| crystal | space group | method | result |
|---|---|---|---|
| intermetallic NiAu4Zn5 | P4/mmm, no. 123 | r2SCAN | average QTAIM charge of Ni -0.20 e; average QTAIM charge of Au -0.62 e; average QTAIM charge of Zn 0.53 e |
| potassium platinum germanide KPt4Ge4 | I422, no. 97 | r2SCAN | average QTAIM charge of K 0.79 e; average QTAIM charge of Pt -0.81 e; average QTAIM charge of Ge 0.61 e |
| Ni2CoSe4 | C2/m | r2SCAN | average QTAIM charge of Ni 0.55 e; average QTAIM charge of Co 0.58 e; average QTAIM charge of Se -0.42 e |
| RbPuV2O8 | C2/m | r²SCAN+U | average QTAIM charge of Rb 0.92 e; average QTAIM charge of Pu 2.75 e; average QTAIM charge of V 2.28 e; average QTAIM charge of O -1.03 e |
| lanthanum platinum antimonide La5PtSb2 | Pbam, no. 55 | r²SCAN+rVV10 | average QTAIM charge of La 1.19 e; average QTAIM charge of Pt -2.33 e; average QTAIM charge of Sb -1.81 e |
| Na3NiSiO7C | P2_1/m, no. 11 | r²SCAN+U | average QTAIM charge of Na 0.89 e; average QTAIM charge of Ni 1.50 e; average QTAIM charge of Si 3.30 e; average QTAIM charge of C 2.35 e; average QTAIM charge of O -1.40 e |
| rhodium vanadium sulfide RhV3S6 | P-1, no. 2 | r2SCAN | average QTAIM charge of Rh 0.56 e; average QTAIM charge of V 1.53 e; average QTAIM charge of S -0.86 e |
| K2P3 | Fddd | r²SCAN+rVV10 | average QTAIM charge of K 0.79 e; average QTAIM charge of P -0.53 e |
| CuPtPdMg3Y3 | P-6, no. 174 | r2SCAN | average QTAIM charge of Y 1.58 e; average QTAIM charge of Mg 1.31 e; average QTAIM charge of Pd -2.60 e; average QTAIM charge of Pt -3.04 e; average QTAIM charge of Cu -3.04 e |
| Na2Pb2MgO6 | C2/m | r2SCAN | average QTAIM charge of Na 0.88 e; average QTAIM charge of Pb 2.05 e; average QTAIM charge of Mg 1.75 e; average QTAIM charge of O -1.27 e |
| Ba2InTiS5 | Cmc21 | r²SCAN+rVV10 | average QTAIM charge of Ba 1.48 e; average QTAIM charge of In 1.31 e; average QTAIM charge of Ti 1.69 e; average QTAIM charge of S -1.19 e |
| intermetallic YAgHgCd | F-43m, no. 216 | r2SCAN | average QTAIM charge of Y 1.67 e; average QTAIM charge of Ag -0.70 e; average QTAIM charge of Hg -0.96 e; average QTAIM charge of Cd 0.00 e |
| intermetallic Ba2AuZn7 | P-4m2, no. 115 | r2SCAN | average QTAIM charge of Ba 1.25 e; average QTAIM charge of Au -0.91 e; average QTAIM charge of Zn -0.23 e |
| SrAuF6 | C2/m | r2SCAN | average QTAIM charge of Sr 1.77 e; average QTAIM charge of Au 1.89 e; average QTAIM charge of F -0.61 e |
| C2H4ClF6OSb | P2_1/c, no. 14 | r²SCAN+rVV10 | average QTAIM charge of Sb 3.40 e; average QTAIM charge of H 0.16 e; average QTAIM charge of C 0.69 e; average QTAIM charge of O -1.11 e; average QTAIM charge of Cl 0.02 e; average QTAIM charge of F -0.72 e |
| rubidium cadmium plutonium telluride RbCdPuTe3 | Cmcm, no. 63 | r²SCAN+rVV10 | average QTAIM charge of Rb 0.81 e; average QTAIM charge of Cd 0.46 e; average QTAIM charge of Pu 1.60 e; average QTAIM charge of Te -0.95 e |
| La2ScTe2S2 | I4/mmm | r²SCAN+rVV10 | average QTAIM charge of La 1.78 e; average QTAIM charge of Sc 1.67 e; average QTAIM charge of Te -1.21 e; average QTAIM charge of S -1.40 e |
| C5H12ClNO | P2_1/c, no. 14 | r²SCAN+rVV10 | average QTAIM charge of C 0.17 e; average QTAIM charge of H 0.19 e; average QTAIM charge of O -1.19 e; average QTAIM charge of N -1.15 e; average QTAIM charge of Cl -0.76 e |
| thallium lead indium chloride TlPbInCl6 | P312, no. 149 | r²SCAN+rVV10 | average QTAIM charge of Tl 0.79 e; average QTAIM charge of Pb 1.34 e; average QTAIM charge of In 1.75 e; average QTAIM charge of Cl -0.65 e |
| AlCa2GeP | P2_1/m, no. 11 | r2SCAN | average QTAIM charge of Ca 1.42 e; average QTAIM charge of Al 1.69 e; average QTAIM charge of Ge -2.41 e; average QTAIM charge of P -2.12 e |
| Mo3CrB4 | Amm2 | r2SCAN | average QTAIM charge of Mo 0.74 e; average QTAIM charge of Cr 0.90 e; average QTAIM charge of B -0.78 e |
| La2Pt4SnGe3 | P-4m2 | r2SCAN | average QTAIM charge of La 1.66 e; average QTAIM charge of Pt -1.16 e; average QTAIM charge of Sn 0.57 e; average QTAIM charge of Ge 0.24 e |
| Sc4NS2 | Cmmm, no. 65 | r2SCAN | average QTAIM charge of Sc 1.44 e; average QTAIM charge of N -2.05 e; average QTAIM charge of S -1.85 e |
| HoPS4 | I41/acd | r2SCAN | average QTAIM charge of Ho 2.02 e; average QTAIM charge of P 1.68 e; average QTAIM charge of S -0.93 e |